Simulation summary

At the DFT (PBEsol) level, Al4 Cu1 Ru1 in P4/mmm shows a volume of the unit cell of 98.17 Å³ and a number of formula units Z of 1.

At the RPBE level, rock-salt ZrN in Fm-3m shows a volume of the unit cell (8 atoms) of 98.61 Å³ and a volume per atom of 12.33 Å³.

At the Hartree-Fock level, As3 B5 N2 in Imm2 shows a volume of the unit cell (Z = 2) of 207.7 Å³.

At the HSE06 hybrid DFT level, BeCdGe2As4 in I-42m shows a volume of the unit cell of 356.8 Å³ and a number of formula units Z of 2.

According to DFT (PBEsol), beta′-AgZn in Pm-3m has a volume of the unit cell (2 atoms) of 30.37 Å³.

At the DFT (PBEsol) level, Ge1 O4 Ti1 in I-4 shows a volume of the unit cell (Z = 2) of 252.9 Å³ and a volume per atom of 21.08 Å³.

According to r²SCAN+rVV10, Rb3SnBr7 in Cm has a volume of the unit cell of 819.9 Å³ and a number of atoms in the cell of 22.

At the r²SCANh level, Zr4Mo7SeO32 in P1 shows a volume of the unit cell of 566.3 Å³, a number of atoms in the cell of 44 and a volume per atom of 12.87 Å³.

At the HSE06 hybrid DFT level, BaMnSO in P21/m shows a volume of the unit cell of 163.1 Å³ and a number of atoms in the cell of 8.

At the HISS level, Bi6 Ga7 P1 in I-4m2 shows a volume of the unit cell (28 atoms) of 823.7 Å³.

At the DFT (PBEsol) level, Au1 Nb4 in Fmmm shows a volume of the unit cell of 345.5 Å³ and a number of formula units Z of 4.

At the r²SCAN+rVV10 level, B11 Cs3 H2 Si1 in Cmcm shows a volume of the unit cell of 969.7 Å³ and a number of atoms in the cell of 68.

According to r2SCAN meta-GGA, Pt2Mo-type VNi2 has a volume of the unit cell of 66.60 Å³ and a number of formula units Z of 2.

According to r2SCAN meta-GGA, Ni3Ga2Al in P6/mmm has a volume of the unit cell of 82.86 Å³ and a number of formula units Z of 1.

At the MACE-MPA-0 (machine-learned potential) level, Hf1 Mo2 O8 Ti1 in P2/m shows a volume of the unit cell of 144.7 Å³, a number of formula units Z of 1 and a volume per atom of 12.06 Å³.

According to r²SCAN+SOC, Au1 Pt1 Rh1 Y1 in Pmmm has a volume of the unit cell of 69.53 Å³ and a number of atoms in the cell of 4.

According to DFT (PBEsol), Ge3 Ta5 Ti1 in R3 has a volume of the unit cell (hexagonal axes, 27 atoms) of 473.0 Å³.

At the r²SCAN+U level, MgNi2(PO4)2 in C2/c shows a volume of the unit cell of 1127 Å³, a number of formula units Z of 8 and a volume per atom of 10.84 Å³.

At the r2SCAN meta-GGA level, Ag1 As1 Na2 in Cmcm shows a volume of the unit cell of 362.9 Å³ and a number of formula units Z of 4.

At the DFT-LDA level, CuAu-I ordered InGaAs2 in P-4m2 shows a volume of the unit cell of 98.80 Å³ and a number of formula units Z of 1.

At the r2SCAN meta-GGA level, Ag1 Ni2 Sc3 in P4/mmm shows a volume of the unit cell (6 atoms) of 102.1 Å³ and a volume per atom of 17.01 Å³.

According to r2SCAN meta-GGA, SrO2 in I4/mmm has a volume of the unit cell (Z = 2) of 83.40 Å³.

At the r²SCAN+rVV10 level, Al1 Ca1 La2 N1 in P4/mmm shows a volume of the unit cell of 126.5 Å³, a number of atoms in the cell of 5 and a volume per atom of 25.30 Å³.

According to DFT (PBEsol), Ga3Al2As3Sb2 in R3m has a volume of the unit cell (hexagonal axes) of 756.8 Å³ and a number of formula units Z of 3.

At the r²SCAN+rVV10 level, F2 H4 N2 Sn1 in C2/m shows a volume of the unit cell of 165.4 Å³, a number of formula units Z of 2 and a volume per atom of 9.190 Å³.

At the DFT (PBEsol) level, In3GaN4 in Pm-3m shows a volume of the unit cell of 94.84 Å³ and a number of formula units Z of 1.

According to DFT-LDA, MnCu5Sb in P4/mmm has a volume of the unit cell (Z = 1) of 95.42 Å³ and a volume per atom of 13.63 Å³.

At the DFT-LDA level, In1 O4 Sc1 Zn1 in R3m shows a volume of the unit cell (hexagonal axes) of 257.5 Å³ and a number of formula units Z of 3.

At the HSE06 hybrid DFT level, CdGeO3 in C2/c shows a volume of the unit cell of 528.0 Å³ and a number of formula units Z of 8.

According to r2SCAN meta-GGA, CuAl5O8 in F-43m has a volume of the unit cell (Z = 4) of 515.7 Å³.

At the MACE-MPA-0 (machine-learned potential) level, P1 Pt5 Si1 in P4/mmm shows a volume of the unit cell (Z = 1) of 106.3 Å³ and a volume per atom of 15.19 Å³.

At the r²SCAN+rVV10 level, Pa(OH)5·H2O in Cm shows a volume of the unit cell (Z = 4) of 472.6 Å³ and a volume per atom of 8.440 Å³.